DFT results

| crystal | space group | system | theory | remark | result |
|---|---|---|---|---|---|
| cubic CaLa6Se8 | Fm-3m, #225 | - | r2SCAN+rVV10 | - | Drude plasma energy ħΩ_p 3.79 eV; √⟨v_F²⟩ 7.16 ×10⁵ m/s; electrical resistivity times electron MFP 25.0 ×10⁻¹⁶ Ω m² |
| monoclinic Th4N4Cl3F | Cm, #8 | - | PBEsol | - | direction-averaged optical dielectric constant 4.550; directionally averaged long-wavelength refractive index 2.133 |
| Sc6AsTe3S2 | C2/m | - | r2SCAN | - | scandium 3d occupation number per atom 2.0; occupied Sc 3d band center relative to the Fermi level -2.91 eV; arsenic 4s occupation number per atom 1.6; occupied As 4s band center relative to the Fermi level -11.72 eV; arsenic 4p occupation number per atom 4.1; occupied As 4p band center relative to the Fermi level -3.57 eV |
| LiAg2CeCl8 | P2/m | - | HSE06 | - | maximum absolute local magnetic moment on Ag (atomic-sphere integration) 0.21 μ_B; maximum absolute local magnetic moment on Cl (atomic-sphere integration) 0.16 μ_B |
| Li4CaC18As | P3m1 | - | r2SCAN | - | enthalpy of formation -0.2 eV atom⁻¹ |
| orthorhombic BaIrO2 | Cmcm, #63 | - | HSE06 | - | calculated band gap 0.0 eV |
| rhombohedral TlHoS2 | R-3m, #166 | - | r2SCAN+rVV10 | - | phonon contribution to the Helmholtz free energy (T = 50 K) 26 meV/atom; phonon contribution to the Helmholtz free energy (T = 100 K) 19 meV/atom; phonon contribution to the Helmholtz free energy (T = 200 K) -6 meV/atom; phonon contribution to the Helmholtz free energy (T = 298 K) -43 meV/atom; phonon contribution to the Helmholtz free energy (T = 600 K) -197 meV/atom; phonon contribution to the Helmholtz free energy (T = 1000 K) -462 meV/atom |
| rhombohedral HgCdO2 | R-3m, #166 | In-on-Cd substitution | HSE06 | - | E(1+/0) - E_VBM 1.85 eV; E_CBM - E(1+/0) 0.07 eV |
| K2USb2S6 | C2/m | - | r2SCAN+rVV10 | - | energy above the hull (EAH) 41 meV/atom; E_coh per atom 3.98 eV atom⁻¹; volumetric mass density 4.04 g/cc; spin-orbit-corrected formation energy per atom -1.077 eV atom⁻¹ |
| trigonal Sr3Cu2Cd2As4 | P-3m1, #164 | - | r2SCAN shifted to the HSE06 gap | - | refractive index perpendicular to the c axis at 589 nm 3.89; n (E ∥ c, λ = 589 nm) 3.83 |
| TiSn2 | Fddd | - | r2SCAN | - | calculated band gap 0.0 eV |
| hexagonal TiNi3SiGe | P-6m2, #187 | - | vdW-DF2 | - | mean density of states in a window of roughly ±0.2 eV centred on E_F 0.788 states/eV per atom |
| rhombohedral GeSe | R-3m, #166 | CB electrons | r2SCAN with spin–orbit coupling | The undoped crystal's own electrons and holes change the coefficient by 10 μV/K or more up to 10¹⁹ per cm³ at 300 K, up to 10²⁰ at 600 K and up to 10²⁰ at 900 K, and the second set's often at heavier doping and lower temperature too. Those values hang on the gap, and on giving electrons and holes the same relaxation time. r2SCAN usually makes a gap too narrow. HSE06 gives these bands a gap of 0.19 eV | thermopower at 600 K for a doping level of 1e+18 cm⁻³ -92 uV/K; thermopower at 600 K for a doping level of 1e+19 cm⁻³ -113 uV/K; thermopower at 600 K for a doping level of 1e+20 cm⁻³ -182 uV/K; thermopower at 600 K for a doping level of 1e+21 cm⁻³ -77 uV/K |
| Li8CaCd4 | I4/mmm | - | r2SCAN | - | enthalpy of formation -0.2 eV atom⁻¹ |
| SrLaNiRuO6 | Pc | - | HSE06 | - | calculated lowest direct bandgap 2.70 eV |
| monoclinic CsRb2PaS4 | C2/m, #12 | - | r2SCAN+rVV10 | - | centroid of the occupied Pa 5f PDOS (E_VBM = 0) -0.87 eV; sulfur 3p occupation number per atom 4.8; centroid of the occupied S 3p PDOS (E_VBM = 0) -1.26 eV |